Computed values

crystal & symmetry & system & method & effective mass of electrons [m_0] \\
\hline
LiBaEuO3 & Cmcm & - & r2SCAN & 6.60 \\
Li4BaAs2 & R-3m & constrained to the BaLi4Sb2 lattice & SCAN+rVV10 & 0.45 \\
ThCs2Cl8 & C2/m & - & r2SCAN+rVV10 & 31.00 \\
ThCeCa2As4 & P2/m & - & r2SCAN+rVV10 & 25.00 \\
PdO2 & P-3m1 & - & rev-vdW-DF2 & 0.73 \\
Zn2Na3SbO6 & C2/m & - & r2SCAN & 0.35 \\
Ba4AsCl5 & Immm & - & r2SCAN+rVV10 & 0.54 \\
Rb3Tl3HgF8 & R-3m & - & r2SCAN & 0.80 \\
GaLiF4 & Cmmm & - & r2SCAN & 0.64 \\
Li3MnTaO6 & C2 & - & r2SCAN+U & 3.00 \\
ZnHgBe2S4 & Cm & - & PBEsol & 0.21 \\
Ba2AtBr3 & P-4m2 & - & r2SCAN+rVV10 & 0.42 \\